| Compound | Space group | Functional | Remark | Result |
|---|---|---|---|---|
| monoclinic potassium iron oxide (K<sub>2</sub>Fe<sub>2</sub>O<sub>5</sub>) | C2/m | r²SCAN | - | volume of the unit cell 247.7 Å³; number of formula units Z 2 |
| monoclinic intermetallic Cu<sub>2</sub>NiPd<sub>4</sub> | C2/m | MACE-MPA-0 (machine-learned potential) | - | volume of the unit cell 195.1 Å³; number of formula units Z 2; volume per atom 13.94 Å³ |
| monoclinic Pt<sub>2</sub>VTeSe<sub>5</sub> | Cm | optPBE-vdW | doubtful: it relaxed to a cell whose proportions differ from the given one's by over 8% | volume of the unit cell 420.0 Å³; number of formula units Z 2 |
| monoclinic lutetium aluminum gallium nitride (Lu<sub>2</sub>AlGaN<sub>4</sub>) | C2/m | r²SCAN | - | volume of the unit cell 177.3 Å³; number of formula units Z 2; volume per atom 11.08 Å³ |
| hexagonal gallium selenide (GaSe) | P-6m2 | PET-OMat-S+D3(BJ) (machine-learned potential) | - | volume of the unit cell (8 atoms) 195.8 Å³ |
| MgGeZnSe3 | P3m1 | HSE06 | - | volume of the unit cell 123.6 Å³; number of formula units Z 1 |
| tetragonal manganese vanadium fluoride (Mn<sub>2</sub>VF<sub>8</sub>) | I-42m | r2SCAN+U | - | volume of the unit cell 246.4 Å³; number of atoms in the cell 22; volume per atom 11.20 Å³ |
| monoclinic ordered HfGa<sub>0.5</sub>Al<sub>0.5</sub> | P2<sub>1</sub>/m | r²SCAN | - | volume of the unit cell 147.9 Å³; number of atoms in the cell 8 |